Computed values

crystal, space group, system, experiment, functional, result
SbP3O4F4, No. 1, -, -, r2SCAN+D3(BJ), lowest zone-center optical phonon frequency (negative if imaginary) 34.55 1/cm
PdPtHfZn, No. 216, -, -, SevenNet-l3i5 (machine-learned potential), lowest zone-center optical phonon frequency (negative if imaginary) 78.53 1/cm
Mg2Si, Fm-3m, -1% biaxial strain in the (001) plane, -, r2SCAN, lowest zone-center optical phonon frequency (negative if imaginary) 263.4 1/cm
ε-InSe, -, pressurized to 6 GPa, "InSe (γ, R3m) at ambient pressure: thermal conductivity 0.76 W/(m K) (along c)", rev-vdW-DF2, lowest zone-center optical phonon frequency (negative if imaginary) 27.79 1/cm; c-axis κ_lat at 300 K 4.547 W m⁻¹ K⁻¹